Simulation summary

We ran r²SCAN on CsAsO3 (space group Cmc21) and found that its cell volume V is 436.6 Å³, its number of atoms in the cell is 20 and its volume per atom is 21.83 Å³.
We ran r²SCAN+U+rVV10 on Mn2Rb3Br8 (space group R-3m) and found that its unit cell volume (hexagonal axes) is 1358 Å³ and its number of formula units Z is 3.
We ran GGA-PBEsol on antifluorite dirubidium sulfide (space group Fm-3m) and found that its conventional cell volume (12 atoms) is 451.8 Å³ and its volume per atom is 37.65 Å³.
We ran GAM on Sr2BiF2 (space group I4/mmm) and found that its cell volume V is 255.0 Å³, its number of atoms in the cell is 10 and its volume per atom is 25.50 Å³.
When C4H5BrClN3 (space group P-1) is calculated with r²SCAN+D3(BJ), the cell volume is 330.4 Å³, the number of formula units Z is 2 and the volume per atom is 11.80 Å³.
When AlTi4C2O (space group P-6m2) is calculated with r²SCAN+rVV10, the unit cell volume is 94.28 Å³, the number of formula units Z is 1 and the volume per atom is 11.79 Å³.
We ran GGA-PBEsol on Sn2PbSrO6 (space group P4/mmm) and found that its volume of the unit cell is 134.8 Å³ and its number of atoms in the cell is 10.
When MoTi2Ge6 (space group C222) is calculated with r²SCAN+SOC, the volume of the unit cell is 278.5 Å³ and the number of atoms in the cell is 18.
When Pt3SnSSe7 (space group Pm) is calculated with PBE+D3(BJ), the cell volume is 250.9 Å³, the number of atoms in the cell is 12 and the volume per atom is 20.91 Å³.
When MoCrGe2S2 (space group P2/m) is calculated with PET-OMat-S (machine-learned potential), the cell volume V (6 atoms) is 105.8 Å³.
When RbGeP (space group R3m) is calculated with PET-OMAD-S (machine-learned potential), the volume of the conventional unit cell (hexagonal axes, 9 atoms) is 236.9 Å³ and the volume per atom is 26.32 Å³.
When Ni2GaSi (space group P63/mmc) is calculated with GGA-PBEsol, the unit-cell volume is 96.66 Å³, the number of formula units Z is 2 and the volume per atom is 12.08 Å³.
We ran r²SCAN on RhLa (space group Cmcm) and found that its unit cell volume is 188.8 Å³ and its number of atoms in the cell is 8.
We ran PET-OMat-S (machine-learned potential) on Al5PAs3Sb (space group Imm2) and found that its cell volume is 484.0 Å³ and its number of formula units Z is 2.
When B2 caesium iodide is calculated with r²SCAN, the unit-cell volume (Z = 1) is 98.21 Å³ and the volume per atom is 49.10 Å³.
When RuPdZnPb (space group P4mm) is calculated with PET-MAD-S 1.6 (machine-learned potential), the cell volume (4 atoms) is 65.23 Å³ and the volume per atom is 16.31 Å³.
We ran PET-OMat-S (machine-learned potential) on PdIrMn2 (space group P4/mmm) (remark: not the ground state) and found that its unit-cell volume is 58.65 Å³ and its number of formula units Z is 1.
We ran PET-MAD-S 1.6 (machine-learned potential) on Zr4ZnCd (space group P4/nmm) and found that its unit cell volume is 254.5 Å³, its number of atoms in the cell is 12 and its volume per atom is 21.20 Å³.
When NiCoIrSi6 (space group Imm2) is calculated with GGA-PBE, the volume of the unit cell (18 atoms) is 252.8 Å³.
When Sn2SrSb2 (space group C2/m) is calculated with vdW-DF-cx, the cell volume V is 318.4 Å³ and the number of formula units Z is 2.
When Li4MoO5 (space group P-1) is calculated with r²SCAN, the unit-cell volume is 175.8 Å³ and the number of formula units Z is 2.
When Mo2S3Te (space group Cm) is calculated with r²SCAN+D3(BJ), the unit cell volume is 237.0 Å³, the number of formula units Z is 2 and the volume per atom is 19.75 Å³.
We ran PET-OMat-S (machine-learned potential) on Ag2Sr2CTe (space group P-6m2) and found that its unit-cell volume (Z = 1) is 153.0 Å³.
We ran HSE on GaPtTi (space group P63/mmc) and found that its conventional cell volume is 90.87 Å³, its number of formula units Z is 2 and its volume per atom is 15.15 Å³.